{"compound": "tetragonal I3 O8 Rb1", "space_group": "P4̄", "method": "r2SCAN+rVV10", "calculated least direct gap with spin-orbit coupling [eV]": 3.41}
{"compound": "hexagonal Ag1 Sn1", "space_group": "P6₃/mmc", "method": "r2SCAN", "interband ε2 (0.5 eV)": 37, "interband ε2 (0.75 eV)": 54, "interband ε2 (1 eV)": 53, "interband ε2 (1.25 eV)": 54, "interband ε2 (1.5 eV)": 33, "interband ε2 (2 eV)": 14}
{"compound": "Sc5O7", "space_group": "C2/m", "system": "(20-3) surface", "method": "r2SCAN+rVV10", "surface energy [J/m2]": 1.49}
{"compound": "monoclinic Br1 Cl4 La4 N1", "space_group": "C2/m", "method": "r2SCAN+rVV10", "interband ε2 (3 eV)": 2.1, "interband ε2 (5 eV)": 1.7}
{"compound": "hexagonal Se3 Ta2 Te1", "space_group": "P6̄m2", "method": "r2SCAN+rVV10", "net spin moment (with spin-orbit coupling) [μB per formula unit]": 1.02}
{"compound": "trigonal Hf2 In1 Ni4 Zn1", "space_group": "P3̄m1", "method": "r2SCAN", "mean Bader basin volume (Hf) [Å³]": 13.9, "mean Bader basin volume (Ni) [Å³]": 15.0, "mean Bader basin volume (Zn) [Å³]": 13.9, "mean Bader basin volume (In) [Å³]": 17.5}
{"compound": "alpha-zinc pyrovanadate", "space_group": "C2/c", "system": "vacancy on the vanadium sublattice, under the most favorable growth conditions for the defect", "method": "r2SCAN with HSE06 band edges", "remark": "further charges may be stable", "formation energy with Fermi level in mid gap [eV]": 5.56}
{"compound": "trigonal hafnium molybdate (HfMo₂O₈)", "space_group": "P3̄1c", "method": "r2SCAN+rVV10 shifted to the HSE06 gap", "refractive index at long wavelengths": 2.04, "electronic permittivity": 4.14, "refractive index at 589 nm": 2.09, "birefringence at long wavelengths": 0.052, "birefringence at 589 nm": 0.056, "Abbe number": 26}
{"compound": "ScGaO3", "space_group": "P63cm", "system": "(21-30) surface", "method": "r2SCAN", "surface energy [J/m2]": 1.29}
{"compound": "non-crystalline Mo–Si–N (36 at.% Mo, 17 at.% Si and 47 at.% N)", "method": "r2SCAN", "remark": "a learned potential made the glass", "harmonic heat capacity (500 K) [J/(g K)]": 0.470, "harmonic heat capacity (600 K) [J/(g K)]": 0.490}
{"compound": "orthorhombic Cl3 Cs1 Li2", "space_group": "Pbcn", "system": "mobile electrons", "method": "HSE06 + SOC", "highest power factor over relaxation time (300 K) [×10¹⁰ W/(m K² s)]": 2.7, "highest power factor over relaxation time (600 K) [×10¹⁰ W/(m K² s)]": 7.4, "highest power factor over relaxation time (900 K) [×10¹⁰ W/(m K² s)]": 14}
{"compound": "triclinic CoAu₃(NH₃)₆(CN)₆·2H₂O", "space_group": "P1̄", "method": "r2SCAN+rVV10 shifted to the HSE06 gap", "refractive index at 589 nm (at 22° from b)": 1.84, "refractive index at 589 nm (at 42° from a)": 1.86, "refractive index at 589 nm (at 38° from c)": 1.93}
{"compound": "rhombohedral Ce3 Li3 Mn1 Se8", "space_group": "R3̄m", "method": "r2SCAN", "mean Bader charge (Li) [e]": 0.91, "mean Bader charge (Ce) [e]": 1.83, "mean Bader charge (Mn) [e]": 1.21, "mean Bader charge (Se) [e]": -1.18}
{"compound": "tetragonal Ag6 In1 Sb1", "space_group": "P4/mmm", "method": "r2SCAN", "plasma frequency [eV]": 6.23, "rms Fermi velocity [×10⁵ m/s]": 10.2, "resistivity times mean free path [×10⁻¹⁶ Ω m²]": 13.7, "lowest plasma frequency [eV]": 5.29, "highest plasma frequency [eV]": 6.65, "resistivity times mean free path along best axis [×10⁻¹⁶ Ω m²]": 12.1}
{"compound": "trigonal Br6 In1 Li1 U1", "space_group": "P3̄1c", "method": "HSE06", "sizes of the largest moments within atomic spheres (U) [μB]": 1.95}
{"compound": "CrPd3", "space_group": "I4/mmm", "method": "r2SCAN", "mean Bader basin volume (Cr) [Å³]": 10.7, "mean Bader basin volume (Pd) [Å³]": 16.1}